Calculated properties

compound & symmetry & method & result \\
\hline
LaScTa2O8 & C2 & DFT (PBEsol) & unit cell volume 293.4 Å³; number of atoms in the cell 24; volume per atom 12.23 Å³ \\
hexagonal AlYZn$_{4}$ & P6/mmm & DFT (r2SCAN) & conventional cell volume (Z = 1) 103.7 Å³ \\
rhombohedral CSn & R3m & PET-OMat-S+D3(BJ) (machine-learned potential) & volume of the conventional unit cell (hexagonal axes) 2693 Å³; number of formula units Z 84 \\
rhombohedral Ge$_{7}$S$_{6}$Se & R$\bar{3}$ & DFT (PBEsol) & volume of the conventional unit cell (hexagonal axes, Z = 3) 812.1 Å³; volume per atom 19.34 Å³ \\